Simulation summary

Compound; Method; Remark; Refractive index at 633 nm
non-crystalline SiNO (atomic ratio Si:N:O = 68:24:8, density 2.502 g/cm³); r²SCAN with HSE06's shift; "a learned potential made the glass; this method failed a lab check: refractive index"; 3.371
non-crystalline Ga–Sn–Zn–Zr–O (12.2 at.% Ga, 11.4 at.% Sn, 8 at.% Zn, 6.5 at.% Zr and 62 at.% O); r²SCAN with HSE06's shift; a learned potential made the glass; 2.014
non-crystalline SiN0.149 (density 2.433 g/cm³); r²SCAN with HSE06's shift; "a learned potential made the glass; this method failed a lab check: refractive index"; 4.109
non-crystalline SiN:H (71 at.% Si, 18 at.% N and 11 at.% H, density 2.318 g/cm³); r²SCAN with HSE06's shift; "a learned potential made the glass; this method failed a lab check: refractive index"; 3.685
non-crystalline Sn–Zn–In–Ga–O (17.3 at.% Sn, 10 at.% Zn, 6.9 at.% In, 4.2 at.% Ga and 61.5 at.% O); r²SCAN with HSE06's shift; a learned potential made the glass; 2.064
amorphous Zn64In36 oxide; r²SCAN with HSE06's shift; a learned potential made the glass; 2.173
non-crystalline Sn–Zn–In–O (21 at.% Sn, 11.4 at.% Zn, 5.7 at.% In and 61.9 at.% O); r²SCAN with HSE06's shift; a learned potential made the glass; 2.094
non-crystalline SiN:H (56 at.% Si, 13 at.% N and 31 at.% H, density 2.288 g/cm³); r²SCAN with HSE06's shift; "a learned potential made the glass; this method failed a lab check: refractive index"; 3.300
non-crystalline Zn–Sn–In–O (31.2 at.% Zn, 8 at.% Sn, 5.4 at.% In and 55.4 at.% O); r²SCAN with HSE06's shift; a learned potential made the glass; 2.098
non-crystalline Sn–Zn–O (20.6 at.% Sn, 19 at.% Zn and 60.3 at.% O); r²SCAN with HSE06's shift; a learned potential made the glass; 2.058
non-crystalline In–Zn–Sn–Zr–O (12.5 at.% In, 11.4 at.% Zn, 11 at.% Sn, 4.3 at.% Zr and 60.8 at.% O); r²SCAN with HSE06's shift; a learned potential made the glass; 2.086
non-crystalline Zn–Mg–O (35 at.% Zn, 15 at.% Mg and 50 at.% O); r²SCAN with HSE06's shift; a learned potential made the glass; 1.953
non-crystalline SiN:H (59 at.% Si, 9 at.% N and 32 at.% H, density 2.355 g/cm³); r²SCAN with HSE06's shift; "a learned potential made the glass; this method failed a lab check: refractive index"; 3.577